DFT results

Crystal; Space group; Functional; Result
Y6Zn23C; Fm-3m; r²SCAN; "plasma frequency 3.60 eV; rms Fermi velocity 5.08 ×10⁵ m/s; resistivity times mean free path 21.4 ×10⁻¹⁶ Ω m²"
Mg3InSn4; P4/mmm, no. 123; r²SCAN; "plasma frequency 8.02 eV; rms Fermi velocity 12.0 ×10⁵ m/s; resistivity times mean free path 9.78 ×10⁻¹⁶ Ω m²; lowest plasma frequency 6.66 eV; highest plasma frequency 8.62 eV; resistivity times mean free path along best axis 8.78 ×10⁻¹⁶ Ω m²"
Mg2AgGa9; P4/mmm, no. 123; r²SCAN; "plasma frequency 8.29 eV; rms Fermi velocity 12.4 ×10⁵ m/s; resistivity times mean free path 9.27 ×10⁻¹⁶ Ω m²; lowest plasma frequency 7.49 eV; highest plasma frequency 8.66 eV; resistivity times mean free path along best axis 8.53 ×10⁻¹⁶ Ω m²"
Mo2CoPt8; C2/m; r²SCAN; "plasma frequency 3.62 eV; rms Fermi velocity 3.01 ×10⁵ m/s; resistivity times mean free path 12.5 ×10⁻¹⁶ Ω m²; lowest plasma frequency 3.07 eV; highest plasma frequency 4.04 eV; resistivity times mean free path along best axis 10.4 ×10⁻¹⁶ Ω m²"
TaCrGa; Imma, no. 74; r²SCAN; "plasma frequency 2.26 eV; rms Fermi velocity 2.25 ×10⁵ m/s; resistivity times mean free path 22.6 ×10⁻¹⁶ Ω m²; lowest plasma frequency 1.56 eV; highest plasma frequency 3.01 eV; resistivity times mean free path along best axis 13.3 ×10⁻¹⁶ Ω m²"
HfNi4Pd; F-43m, no. 216; r²SCAN; "plasma frequency 3.11 eV; rms Fermi velocity 2.29 ×10⁵ m/s; resistivity times mean free path 14.2 ×10⁻¹⁶ Ω m²; spin polarisation of current -13 %"
Y4ScIr5; P4/mmm, no. 123; r²SCAN; "plasma frequency 5.18 eV; rms Fermi velocity 8.50 ×10⁵ m/s; resistivity times mean free path 16.4 ×10⁻¹⁶ Ω m²; lowest plasma frequency 4.61 eV; highest plasma frequency 6.17 eV; resistivity times mean free path along best axis 11.3 ×10⁻¹⁶ Ω m²"
MnCo4Sn6; Cm, no. 8; r²SCAN; "plasma frequency 1.85 eV; rms Fermi velocity 2.40 ×10⁵ m/s; resistivity times mean free path 38.8 ×10⁻¹⁶ Ω m²; lowest plasma frequency 1.23 eV; highest plasma frequency 2.13 eV; resistivity times mean free path along best axis 30.9 ×10⁻¹⁶ Ω m²"
Hf4CuInC2; P-6m2, no. 187; r²SCAN; "plasma frequency 3.53 eV; rms Fermi velocity 3.64 ×10⁵ m/s; resistivity times mean free path 16.5 ×10⁻¹⁶ Ω m²; lowest plasma frequency 1.89 eV; highest plasma frequency 4.11 eV; resistivity times mean free path along best axis 12.4 ×10⁻¹⁶ Ω m²"
Mg4Ag3Ga5; P-1, no. 2; r²SCAN; "plasma frequency 5.60 eV; rms Fermi velocity 8.95 ×10⁵ m/s; resistivity times mean free path 14.8 ×10⁻¹⁶ Ω m²; lowest plasma frequency 4.66 eV; highest plasma frequency 6.45 eV; resistivity times mean free path along best axis 11.7 ×10⁻¹⁶ Ω m²"
NiCu; P-3m1, no. 164; r²SCAN; "plasma frequency 5.62 eV; rms Fermi velocity 3.90 ×10⁵ m/s; resistivity times mean free path 7.59 ×10⁻¹⁶ Ω m²; lowest plasma frequency 5.01 eV; highest plasma frequency 5.90 eV; resistivity times mean free path along best axis 6.49 ×10⁻¹⁶ Ω m²"
Ti5In2Bi; I4/mmm, no. 139; r²SCAN; "plasma frequency 1.97 eV; rms Fermi velocity 2.06 ×10⁵ m/s; resistivity times mean free path 28.1 ×10⁻¹⁶ Ω m²; lowest plasma frequency 1.57 eV; highest plasma frequency 2.14 eV; resistivity times mean free path along best axis 24.0 ×10⁻¹⁶ Ω m²"
Ag2Ga2Al3; P-1, no. 2; r²SCAN; "plasma frequency 8.60 eV; rms Fermi velocity 12.3 ×10⁵ m/s; resistivity times mean free path 8.52 ×10⁻¹⁶ Ω m²; lowest plasma frequency 7.15 eV; highest plasma frequency 9.32 eV; resistivity times mean free path along best axis 7.49 ×10⁻¹⁶ Ω m²"
Ni2TiS3; P21/m, no. 11; r²SCAN+rVV10; "plasma frequency 1.82 eV; rms Fermi velocity 2.26 ×10⁵ m/s; resistivity times mean free path 35.9 ×10⁻¹⁶ Ω m²; lowest plasma frequency 0.52 eV; highest plasma frequency 2.98 eV; resistivity times mean free path along best axis 13.7 ×10⁻¹⁶ Ω m²"
Pd2MnGa; I4/mmm, no. 139; r²SCAN; "plasma frequency 4.65 eV; rms Fermi velocity 5.61 ×10⁵ m/s; resistivity times mean free path 14.0 ×10⁻¹⁶ Ω m²; lowest plasma frequency 3.63 eV; highest plasma frequency 5.08 eV; resistivity times mean free path along best axis 12.5 ×10⁻¹⁶ Ω m²"
ZrNbGe; Pnma; r²SCAN; "plasma frequency 3.01 eV; rms Fermi velocity 3.52 ×10⁵ m/s; resistivity times mean free path 20.6 ×10⁻¹⁶ Ω m²; lowest plasma frequency 2.48 eV; highest plasma frequency 3.80 eV; resistivity times mean free path along best axis 13.1 ×10⁻¹⁶ Ω m²"
Ba2PdCu2; C2/m, no. 12; r²SCAN; "plasma frequency 2.70 eV; rms Fermi velocity 3.98 ×10⁵ m/s; resistivity times mean free path 28.7 ×10⁻¹⁶ Ω m²; lowest plasma frequency 2.30 eV; highest plasma frequency 3.09 eV; resistivity times mean free path along best axis 21.4 ×10⁻¹⁶ Ω m²"
BaZn3Ga2; C2/m, no. 12; r²SCAN; "plasma frequency 4.07 eV; rms Fermi velocity 7.03 ×10⁵ m/s; resistivity times mean free path 21.9 ×10⁻¹⁶ Ω m²; lowest plasma frequency 3.24 eV; highest plasma frequency 4.99 eV; resistivity times mean free path along best axis 15.2 ×10⁻¹⁶ Ω m²"
TiAg3Zn4; P4/mmm, no. 123; r²SCAN; "plasma frequency 5.53 eV; rms Fermi velocity 7.47 ×10⁵ m/s; resistivity times mean free path 13.1 ×10⁻¹⁶ Ω m²; lowest plasma frequency 4.25 eV; highest plasma frequency 6.07 eV; resistivity times mean free path along best axis 11.1 ×10⁻¹⁶ Ω m²"
Sr2Pd6As; C2/m, no. 12; r²SCAN; "plasma frequency 3.69 eV; rms Fermi velocity 4.44 ×10⁵ m/s; resistivity times mean free path 17.5 ×10⁻¹⁶ Ω m²; lowest plasma frequency 3.20 eV; highest plasma frequency 4.40 eV; resistivity times mean free path along best axis 12.7 ×10⁻¹⁶ Ω m²"
Ce3Pb4Sn3; Cmmm; r²SCAN; "plasma frequency 3.53 eV; rms Fermi velocity 4.77 ×10⁵ m/s; resistivity times mean free path 21.0 ×10⁻¹⁶ Ω m²; lowest plasma frequency 3.07 eV; highest plasma frequency 4.03 eV; resistivity times mean free path along best axis 17.3 ×10⁻¹⁶ Ω m²"
Ca2Ag5Al5; Pmmm; r²SCAN; "plasma frequency 4.76 eV; rms Fermi velocity 7.03 ×10⁵ m/s; resistivity times mean free path 16.7 ×10⁻¹⁶ Ω m²; lowest plasma frequency 4.32 eV; highest plasma frequency 5.47 eV; resistivity times mean free path along best axis 13.4 ×10⁻¹⁶ Ω m²"
PdV2Te6; C2/m, no. 12; r²SCAN+rVV10; "plasma frequency 1.85 eV; rms Fermi velocity 3.54 ×10⁵ m/s; resistivity times mean free path 53.5 ×10⁻¹⁶ Ω m²; lowest plasma frequency 1.05 eV; highest plasma frequency 2.69 eV; resistivity times mean free path along best axis 26.9 ×10⁻¹⁶ Ω m²"
Mn2FeSn; Imm2, no. 44; r²SCAN; "plasma frequency 2.66 eV; rms Fermi velocity 3.00 ×10⁵ m/s; resistivity times mean free path 22.0 ×10⁻¹⁶ Ω m²; lowest plasma frequency 1.59 eV; highest plasma frequency 3.19 eV; resistivity times mean free path along best axis 14.7 ×10⁻¹⁶ Ω m²"